Simulation summary

MnK2I2Br4 (C2/m) was studied in r2SCAN+U+rVV10, where its DOS at the Fermi level equals 0.080 per eV per atom. Within r2SCAN, AuPtPd2Ba6 (R3) is found to have a DOS at the Fermi level of 0.65 per eV per atom. AlNbTi2B8 (P6/mmm) was studied in r2SCAN, where its DOS at the Fermi level equals 0.22 per eV per atom. Within r2SCAN, Al2Zn3 (Fddd) is found to have a DOS at the Fermi level of 0.25 per eV per atom.